Simulation summary

With PBEsol, we obtain for TiWZn4 in P4/mmm (remark: doubtful) a ρph(300 K) in the ab plane of 13.09 μΩ·cm.

Calculations on BaN2 in I4/mmm with PBEsol yield a ρph(300 K) in the ab plane of 24.32 μΩ·cm, a c-axis ρe-ph at room temperature of 10.82 μΩ·cm, a λep of 0.470 and an electron mean free path λ (300 K) of 6.788 nm.

With PBEsol, we obtain for ZrW₂N₃ in R32 (in the TiW₂N₃ lattice) a ρph(300 K) in the ab plane of 19.68 μΩ·cm, a c-axis ρe-ph at room temperature of 28.48 μΩ·cm, a λep of 0.451 and an electron mean free path λ (300 K) of 6.326 nm.

Calculations on TaCu₂Al₃ in P4/mmm with r2SCAN yield a ρph(300 K) in the ab plane of 22.45 μΩ·cm, a c-axis ρe-ph at room temperature of 26.16 μΩ·cm, a λep of 0.543 and an electron mean free path λ (300 K) of 6.824 nm.

Calculations on Ti₃Cu₄Si₂ in P-62m (in the Ti₃Cu₄Ge₂ lattice) with r2SCAN (remark: doubtful) yield a ρph(300 K) in the ab plane of 84.49 μΩ·cm, a c-axis ρe-ph at room temperature of 70.68 μΩ·cm, a λep of 0.274 and an electron mean free path λ (300 K) of 3.705 nm.

With PBEsol, we obtain for TiV₂ in I4/mmm (remark: doubtful) a ρph(300 K) in the ab plane of 44.18 μΩ·cm, a c-axis ρe-ph at room temperature of 72.92 μΩ·cm, a λep of 1.321 and an electron mean free path λ (300 K) of 1.401 nm.

Calculations on ZrWN in P31m (in the TiWN lattice) with PBEsol yield a ρph(300 K) in the ab plane of 24.18 μΩ·cm, a c-axis ρe-ph at room temperature of 16.71 μΩ·cm, a λep of 0.305 and an electron mean free path λ (300 K) of 7.903 nm.

With r2SCAN, we obtain for Sc₃CuNi₂ in P4/mmm a ρph(300 K) in the ab plane of 11.88 μΩ·cm, a c-axis ρe-ph at room temperature of 17.33 μΩ·cm, a λep of 0.350 and an electron mean free path λ (300 K) of 6.490 nm.

Calculations on MgTi₂B₆ in P6/mmm (in the MgSc₂B₆ lattice) with r2SCAN yield a ρph(300 K) in the ab plane of 18.68 μΩ·cm, a c-axis ρe-ph at room temperature of 25.79 μΩ·cm, a λep of 0.368 and an electron mean free path λ (300 K) of 8.190 nm.

Calculations on Ta4GaGeC2 in P-6m2 with r2SCAN yield a ρph(300 K) in the ab plane of 17.12 μΩ·cm, a c-axis ρe-ph at room temperature of 62.85 μΩ·cm, a λep of 0.431 and an electron mean free path λ (300 K) of 6.901 nm.

With PBEsol, we obtain for Hf₂Ti₂CN₃ in P-3m1 (in the Hf₂Zr₂CN₃ lattice) a ρph(300 K) in the ab plane of 67.69 μΩ·cm, a c-axis ρe-ph at room temperature of 25.08 μΩ·cm, a λep of 0.610 and an electron mean free path λ (300 K) of 3.611 nm.